{"compound": "BaS2O7", "space_group": "P-1", "system": "(101) surface, ending in O over O", "method": "DFT-r2SCAN", "occupied surface-state level above the bulk VBM [eV]": 0.49, "isotropic surface stress f (tensile positive) [N/m]": 0.5}
{"compound": "Ta2Sr4O9(10-10) slab", "space_group": "P63/m, #176", "system": "top layer 2 Sr (out of Sr2Ta2), then 2 O, O, O, 2 Ta (out of Sr2Ta2) and 2 O", "method": "DFT-r2SCAN", "occupied surface-state level above the bulk VBM [eV]": 0.45, "unoccupied surface-state position below the conduction band edge [eV]": 1.43, "isotropic surface stress f (tensile positive) [N/m]": 0.8}
{"compound": "Cu2ZrF8", "space_group": "I222", "system": "(013) surface, ending in F over F and F", "method": "DFT-r2SCAN", "occupied surface-state level above the bulk VBM [eV]": 0.19, "unoccupied surface-state position below the conduction band edge [eV]": 0.12, "isotropic surface stress f (tensile positive) [N/m]": 0.3}